Computed values

amorphous Al44Ta39Hf17 oxide by r2SCAN+rVV10 (remark: a learned potential made the glass) => minimum thermal conductivity κ_min at room temperature from the Cahill model 0.98 W/m-K, high-temperature amorphous limit of thermal conductivity (Cahill–Pohl) 1.1 W/m-K, longitudinal acoustic velocity 5.08 km/s, shear wave velocity 2.73 km/s
melt-quenched amorphous SiMgON (29.7 at.% Si, 7.9 at.% Mg, 52.4 at.% O and 10 at.% N) by r2SCAN+rVV10 (remark: a learned potential made the glass) => minimum thermal conductivity κ_min at room temperature from the Cahill model 1.2 W/m-K, high-temperature amorphous limit of thermal conductivity (Cahill–Pohl) 1.5 W/m-K, longitudinal acoustic velocity 6.67 km/s, shear wave velocity 3.92 km/s
amorphous Hf85Al15 oxynitride with 13% N by r2SCAN+rVV10 (remark: a learned potential made the glass) => minimum thermal conductivity κ_min at room temperature from the Cahill model 0.93 W/m-K, high-temperature amorphous limit of thermal conductivity (Cahill–Pohl) 1.0 W/m-K, longitudinal acoustic velocity 4.81 km/s, shear wave velocity 2.54 km/s
melt-quenched amorphous Te-Ga-As (30 at.% Ga and 6 at.% As, balance Te) by r2SCAN+rVV10 (remark: a learned potential made the glass; its conductivities tend to be high) => minimum thermal conductivity κ_min at room temperature from the Cahill model 0.28 W/m-K, high-temperature amorphous limit of thermal conductivity (Cahill–Pohl) 0.28 W/m-K, longitudinal acoustic velocity 2.47 km/s, shear wave velocity 1.39 km/s
melt-quenched amorphous germanium gallium tin tungsten oxide (Ga/(Ge+Ga+Sn+W) = 0.25, Sn/(Ge+Ga+Sn+W) = 0.25, W/(Ge+Ga+Sn+W) = 0.2) by r2SCAN+rVV10 (remark: a learned potential made the glass) => minimum thermal conductivity κ_min at room temperature from the Cahill model 0.75 W/m-K, high-temperature amorphous limit of thermal conductivity (Cahill–Pohl) 0.81 W/m-K, longitudinal acoustic velocity 4.07 km/s, shear wave velocity 2.27 km/s
melt-quenched amorphous hafnium silicon scandium oxide (Si/(Hf+Si+Sc) = 0.29, Sc/(Hf+Si+Sc) = 0.15) by r2SCAN+rVV10 (remark: a learned potential made the glass) => minimum thermal conductivity κ_min at room temperature from the Cahill model 0.94 W/m-K, high-temperature amorphous limit of thermal conductivity (Cahill–Pohl) 1.0 W/m-K, longitudinal acoustic velocity 4.92 km/s, shear wave velocity 2.66 km/s
amorphous In71Ga16Zn13 oxide by r2SCAN+rVV10 (remark: a learned potential made the glass) => minimum thermal conductivity κ_min at room temperature from the Cahill model 0.93 W/m-K, high-temperature amorphous limit of thermal conductivity (Cahill–Pohl) 1.0 W/m-K, longitudinal acoustic velocity 5.11 km/s, shear wave velocity 2.54 km/s
amorphous Hf42Si34Al24 oxide by r2SCAN+rVV10 (remark: a learned potential made the glass) => minimum thermal conductivity κ_min at room temperature from the Cahill model 0.98 W/m-K, high-temperature amorphous limit of thermal conductivity (Cahill–Pohl) 1.1 W/m-K, longitudinal acoustic velocity 5.18 km/s, shear wave velocity 2.83 km/s
amorphous In69Ga21Al10 oxide by r2SCAN+rVV10 (remark: a learned potential made the glass) => minimum thermal conductivity κ_min at room temperature from the Cahill model 0.91 W/m-K, high-temperature amorphous limit of thermal conductivity (Cahill–Pohl) 1.0 W/m-K, longitudinal acoustic velocity 5.03 km/s, shear wave velocity 2.49 km/s
melt-quenched amorphous Si0.869B0.131:H (16 at.% H, ρ = 2.262 g/cm³) by r2SCAN+rVV10 (remark: a learned potential made the glass) => minimum thermal conductivity κ_min at room temperature from the Cahill model 1.2 W/m-K, high-temperature amorphous limit of thermal conductivity (Cahill–Pohl) 1.4 W/m-K, longitudinal acoustic velocity 7.66 km/s, shear wave velocity 4.35 km/s
melt-quenched amorphous SiBC (atomic ratio Si:B:C = 70:13:17, ρ = 2.314 g/cm³) by r2SCAN+rVV10 (remark: a learned potential made the glass) => minimum thermal conductivity κ_min at room temperature from the Cahill model 1.2 W/m-K, high-temperature amorphous limit of thermal conductivity (Cahill–Pohl) 1.5 W/m-K, longitudinal acoustic velocity 8.16 km/s, shear wave velocity 4.89 km/s
amorphous Si60B27N13 at 2.103 g/cm³ by r2SCAN+rVV10 (remark: a learned potential made the glass) => minimum thermal conductivity κ_min at room temperature from the Cahill model 1.2 W/m-K, high-temperature amorphous limit of thermal conductivity (Cahill–Pohl) 1.5 W/m-K, longitudinal acoustic velocity 7.89 km/s, shear wave velocity 4.73 km/s
melt-quenched amorphous silicon lanthanum oxide (La/(Si+La) = 0.25) by r2SCAN+rVV10 (remark: a learned potential made the glass) => minimum thermal conductivity κ_min at room temperature from the Cahill model 0.89 W/m-K, high-temperature amorphous limit of thermal conductivity (Cahill–Pohl) 0.98 W/m-K, longitudinal acoustic velocity 4.88 km/s, shear wave velocity 2.76 km/s
amorphous Zn53Sn38Ga9 oxide by r2SCAN+rVV10 (remark: a learned potential made the glass) => minimum thermal conductivity κ_min at room temperature from the Cahill model 0.96 W/m-K, high-temperature amorphous limit of thermal conductivity (Cahill–Pohl) 1.1 W/m-K, longitudinal acoustic velocity 5.17 km/s, shear wave velocity 2.61 km/s
melt-quenched amorphous C:H (49 at.% H, ρ = 2.213 g/cm³) by r2SCAN+rVV10 (remark: a learned potential made the glass; the glass is under strong stress) => minimum thermal conductivity κ_min at room temperature from the Cahill model 2.1 W/m-K, high-temperature amorphous limit of thermal conductivity (Cahill–Pohl) 4.9 W/m-K, longitudinal acoustic velocity 12.3 km/s, shear wave velocity 6.60 km/s
melt-quenched amorphous Si0.458C0.153N0.389:H (28 at.% H, ρ = 2.725 g/cm³) by r2SCAN+rVV10 (remark: a learned potential made the glass) => minimum thermal conductivity κ_min at room temperature from the Cahill model 1.7 W/m-K, high-temperature amorphous limit of thermal conductivity (Cahill–Pohl) 2.6 W/m-K, longitudinal acoustic velocity 9.43 km/s, shear wave velocity 5.44 km/s